Simulation summary

We ran r²SCAN+rVV10 on triclinic Ag1 Cl6 Sn2 Tl1 [P1, triclinic] and found that its calculated smallest direct gap including spin–orbit coupling (SOC) is 2.81 eV. When triclinic Al1 I4 Li1 O12 [P$\bar{1}$, triclinic] is calculated with r²SCAN+rVV10, the calculated smallest direct gap including spin–orbit coupling (SOC) is 4.04 eV. When orthorhombic As1 Au2 Bi1 K4 [Amm2, orthorhombic] is calculated with r²SCAN+rVV10, the calculated smallest direct gap including spin–orbit coupling (SOC) is 1.10 eV. We ran r2SCAN meta-GGA on monoclinic F8 Sr1 Tl2 [C2/m, monoclinic] and found that its calculated smallest direct gap including spin–orbit coupling (SOC) is 2.99 eV. When rhombohedral Al1 Ba2 Bi1 O6 [R$\bar{3}$m, rhombohedral] is calculated with r2SCAN meta-GGA, the calculated smallest direct gap including spin–orbit coupling (SOC) is 1.40 eV. We ran r²SCAN+rVV10 on tetragonal Au1 Br7 K2 [I4/mmm, tetragonal] and found that its calculated smallest direct gap including spin–orbit coupling (SOC) is 1.29 eV. When monoclinic H1 O6 Sr1 Te1 V1 [P2$_{1}$/c, monoclinic] is calculated with r2SCAN meta-GGA, the calculated smallest direct gap including spin–orbit coupling (SOC) is 3.67 eV. We ran r²SCAN+rVV10 on cubic Cl6 H8 N2 Pt1 [Fm$\bar{3}$m, cubic] and found that its calculated smallest direct gap including spin–orbit coupling (SOC) is 1.78 eV.